C6H16N2O10Te2V2 in P-1 by r2SCAN+rVV10 -> calculated band gap E_g 3.28 eV
CdZn5SSe5 in Cm by AM05 -> calculated band gap E_g 1.22 eV
MgHfN2 in I41/amd, +3.6% [100] uniaxial strain, lateral dimensions fixed by hybrid DFT (HSE06) -> calculated band gap E_g 1.77 eV
CoFeS2 in Aem2 by hybrid DFT (HSE06) -> calculated band gap E_g 1.90 eV
V3WSi2C6 in P3m1 by hybrid DFT (HSE06) -> calculated band gap E_g 0.00 eV
PtRhO4 in Cmmm by hybrid DFT (HSE06) -> calculated band gap E_g 0.00 eV
Sn3TeSe6 in P21/m by r2SCAN+rVV10 -> calculated band gap E_g 0.00 eV
ZrTa3Pt2Ge4 in Cm, -0.5% strain applied along the [001] axis by HSE12+SOC -> calculated band gap E_g 0.00 eV
LiBiP2O7 in P21 by hybrid DFT (HSE06) -> calculated band gap E_g 5.80 eV
Cu2ZrSe2S in C2/m by DFT (r2SCAN) -> calculated band gap E_g 0.59 eV
CdPbSeTe in P3m1, at 1.5 gigapascals by HSE06+D3(BJ) -> calculated band gap E_g 0.28 eV
CsCa2Br5 in Immm by hybrid DFT (HSE06) -> calculated band gap E_g 5.21 eV
As4Se4Br3Cl in Cm by HISS -> calculated band gap E_g 1.79 eV
KUO2(NO3)3 in C2/c by DFT (r2SCAN) -> calculated band gap E_g 2.95 eV
Nb3MoS8 in R3m, biaxial ε_∥ = -3%, (0001) plane by HSE06+D3(BJ) -> calculated band gap E_g 0.00 eV
Bi2Ge2O7 in Fd-3m, -1.2% strain applied along the [001] axis by DD-r2SCANH -> calculated band gap E_g 4.24 eV